DFT results

YCo4In in F-43m
functional: r²SCAN
avg. Bader vol. (Y): 13.7 Å3
avg. Bader vol. (Co): 14.2 Å3
avg. Bader vol. (In): 18.7 Å3

Cd2B2O5 in P-1, free holes
functional: r²SCAN + spin-orbit coupling
largest ratio of power factor to scattering time at 300 K: 13 ×10¹⁰ W/(m K² s)

AlSiAsS in P3m1
functional: r²SCAN+rVV10 and r²SCAN
centre wavenumber of the strongest Raman band: 183 cm^-1
area % of the strongest Raman peak: 58
Raman efficiency of the strongest peak: 2400 ×10⁻⁹ per cm per sr
differential Raman cross section per unit volume summed over all lines: 4100 ×10⁻⁹ per cm per sr
orientationally averaged clamped-ion permittivity: 7.09

Zn2Hg2OF6 in Fd-3m
functional: r²SCAN
frequency of the strongest IR mode: 281 cm^-1
integrated intensity of the strongest infrared absorption band: 1057 km/mol
combined IR intensity of all vibrational modes: 2777 km/mol
max. polar LO freq.: 473 cm^-1

gamma-Sn3N4, aluminum-for-tin substitution, 16d site (0.5, 0.5, 0.5), in equilibrium with the host's decomposition products
functional: r²SCAN with HSE06 band edges
remark: further charges may be stable
defect formation energy at the valence band maximum (q = +1): 2.62 eV
defect formation energy at the valence band maximum (q = 0): 2.45 eV
defect formation energy at the valence band maximum (q = -1): 2.72 eV

InCaGe in P3m1
functional: r²SCAN
ρλ perpendicular to the c-axis: 25.03 10⁻¹⁶ Ω m²
bulk resistivity × MFP, c direction: 16.37 10⁻¹⁶ Ω m²

GaPd4Y2Ge3 in P-4m2
functional: r²SCAN
abs. cross section per particle volume (small sphere in water, 400–700 nm): 26 μm²/μm³
abs. cross section per particle volume (small sphere in water, 700–1350 nm): 6.2 μm²/μm³

Au10Pt2Ca in Fmmm
functional: r²SCAN
ρλ along the worst axis: 23.4 ×10⁻¹⁶ Ω m²